Calculated properties

r²SCAN gives SrLaNiH₅ (space group P2₁/c, No. 14) a volume of 13.5 Å³ per atom.
HSE06 gives Rb₂Mg₃GeP₄ (space group C222, No. 21) a calculated band gap of 1.64 eV.
r2SCAN+U gives NaTl₂CeI₆ (space group R3, No. 146) a magnetisation of 0.026 T.
r²SCAN predicts that CsTi₃O(PO₄)(P₂O₇)₂ (space group Cm, No. 8) has a calculated least direct gap of 3.35 eV.
r²SCAN gives Sc₃RhGa₃ (space group C2/m, No. 12) a reflectance (450 nm) of 45 %, a reflectance (550 nm) of 49 %, a reflectance (633 nm) of 52 % and a reflectance (650 nm) of 52 %.
r²SCAN gives Ti₂Pt₂InBi (space group I4̄2d, No. 122) a bulk modulus of 135 GPa.
RPBE predicts that the (112̄0) facet of Hf₂Ru₅Ga₂ (space group P3m1, No. 156) has an adsorption energy of N by RPBE of -0.86 eV.
r2SCAN+rVV10 predicts that R-3m LiPb(11-20) on Fm-3m CaO(100) (remark: this method failed a lab check: work of separation) has a work of separation of 0.700 J/m².
r²SCAN predicts that Nb4Mn3Ru (space group Pmmm) has a states at the Fermi level of 0.36 per eV per atom.
HSE06 with spin–orbit coupling predicts that holes in Ba2ZrTiS6 (space group R-3m) has a highest power factor over relaxation time (300 K) of 13 ×10¹⁰ W/(m K² s), a highest power factor over relaxation time (600 K) of 31 ×10¹⁰ W/(m K² s) and a highest power factor over relaxation time (900 K) of 46 ×10¹⁰ W/(m K² s).
r2SCAN with HSE06 band edges gives Dy on Ca's site in Ca2V2O7 (space group C2/m) (remark: further charges may be stable) a zero phonon line (hole capture at charge 0) of 3.72 eV, a relaxation energy (hole capture at charge 0) of 0.84 eV, a mean phonon energy (hole capture at charge 0) of 93 meV, a lower bound on the Huang Rhys factor (hole capture at charge 0) of 9.1, a classical barrier to nonradiative capture (hole capture at charge 0) of 2.48 eV and an emission peak if radiative (hole capture at charge 0) of 2.88 eV.
r²SCAN gives Bi3PS2 (space group Immm) a lowest optical phonon at the zone centre (negative if imaginary) of -31.55 cm⁻¹.
r2SCAN+rVV10 predicts that CdSbAt (space group P2₁/m, No. 11) has a shear modulus of 9.5 GPa, a Young's modulus of 23.3 GPa, a Poisson ratio of 0.23, a density of 6.30 g/cm³, a hydrostatic bulk modulus of 12.2 GPa and a universal anisotropy index of 2.1.
r2SCAN and r2SCAN+rVV10 predicts that BaAg2SiSe3S (space group Cm) has a refractive indices for light polarised (at θ = 86° from z and φ = 180° from x) of 2.380, a refractive indices for light polarised (at θ = 4° from z and φ = 0° from x) of 2.596 and a refractive indices for light polarised (along b) of 2.612.
r²SCAN gives DyPtAs (space group P63/mmc) a bulk modulus of 125 GPa.
r2SCAN+rVV10 with HSE06 band edges predicts that Pm-3m SrZrO3(100) on C2/m Al2O3(100) has a valence offset (film less substrate) of 0.46 eV and a conduction offset (film less substrate) of -1.33 eV.
r2SCAN+rVV10 predicts that the (1 1 0) facet of NaAlTe₂ (space group I4/mcm, No. 140) (remark: may be polar) has a surface energy of 0.79 J/m².
r²SCAN gives SrCaZnAsP (space group Cmc21) an energy above hull of 0.0 meV/atom, a cohesive energy of 3.50 eV/atom and a density of 4.13 g/cm³.
r²SCAN predicts that CaMgAu (space group P4/nmm, No. 129) has an absorption of a small sphere in water (400 to 700 nm) of 30 μm²/μm³ and an absorption of a small sphere in water (700 to 1350 nm) of 5.2 μm²/μm³.
HSE06 predicts that PoCl₂ (space group P4/mmm, No. 123) (Pmmm initial structure) has a density of states within about 0.2 eV of the Fermi level of 0.436 states/eV per atom, a mean Fermi velocity of 8.444 10⁵ m/s, an elastic constant C11 of 95.71 GPa, an elastic constant C12 of 13.35 GPa, an elastic constant C13 of 29.63 GPa and an elastic constant C33 of 117.7 GPa.
r²SCAN gives Y3ScS6 (space group P21/m) (at 300 K) a frequency below which heat is carried (50%) of 53 cm-1 and a frequency below which heat is carried (90%) of 139 cm-1.
HSE06 predicts that Na₃Pr₂NdSe₆ (space group C2/m, No. 12) (remark: 4f levels left out) has a calculated least direct gap of 2.89 eV.
r2SCAN+rVV10 gives Fr₃RbS₂ (space group P4̄m2, No. 115) an electron effective mass of 0.31 electron masses.
WC gives Hf₂InGa (space group P4/mmm, No. 123) a lowest optical phonon at the zone centre (negative if imaginary) of 80.54 cm⁻¹.
r²SCAN gives ErFe₄Al₈ (space group I4/mmm, No. 139) an absorption of a small sphere in water (400 to 700 nm) of 15 μm²/μm³ and an absorption of a small sphere in water (700 to 1350 nm) of 5.6 μm²/μm³.
HSE06 gives MgB₂C₂ (space group Pnnm, No. 58) a calculated least direct gap of 2.61 eV.
r2SCAN+rVV10 predicts that the Fm3̄m BaO (100)/Fm3̄m CaF₂ (110) interface, fit 2 has a work of separation of 0.550 J/m², a shortest distance across of 2.39 Å and an interface dipole of -0.385 eV.
r²SCAN predicts that CsCl-type PuRu has a reflectance (450 nm) of 55 %, a reflectance (550 nm) of 54 %, a reflectance (633 nm) of 56 % and a reflectance (650 nm) of 58 %.
HSE06 gives GeO2 (space group Pa-3) a formation energy of -1.45 eV per atom. As measured, GeO2 (phase not stated) has a formation enthalpy of -580 kJ/mol (298 K).
r2SCAN+U shifted to the HSE06 gap predicts that Ca3Fe2W2O12 (space group R3m) has a refractive index at long wavelengths of 2.19, an electronic permittivity of 4.79, a refractive index at 589 nm of 2.29, a birefringence at long wavelengths of 0.038, a birefringence at 589 nm of 0.049 and a Abbe number of 15.
r2SCAN+rVV10 predicts that the Fm3̄m Al (100)/I4̄2m Cu₂CdGeTe₄ (001) interface (remark: this method failed a lab check: work of separation) has a work of separation of 0.96 J/m².
r2SCAN shifted to the HSE06 gap predicts that LaCuO3 (space group P21/c) has a refractive index at long wavelengths of 2.23, an electronic permittivity of 4.96, a refractive index at 589 nm of 2.42, a birefringence at long wavelengths of 0.375, a birefringence at 589 nm of 0.483 and an onset of direct absorption at 1 per μm of 2.70 eV.